The 155Gd Mössbauer spectrum of hexagonal Au2GdZn3 [P6/mmm] was studied in r²SCAN, where its isomer shift δ at the Gd site referred to a source embedded in SmPd3 equals 0.51 mm/s, its Gd quadrupole coupling constant equals 6.05 mm/s, its V_zz at the Gd nucleus equals 13.7 ×10²¹ V/m² and its electric field gradient asymmetry η at the gadolinium nucleus equals 0.00.

The 155Gd Mössbauer spectrum of orthorhombic GdIn3Pd3Y2 [Amm2] was studied in r²SCAN, where its isomer shift δ at the Gd site referred to a source embedded in SmPd3 equals 0.34 mm/s, its Gd quadrupole coupling constant equals 1.30 mm/s, its V_zz at the Gd nucleus equals 2.96 ×10²¹ V/m² and its electric field gradient asymmetry η at the gadolinium nucleus equals 0.52.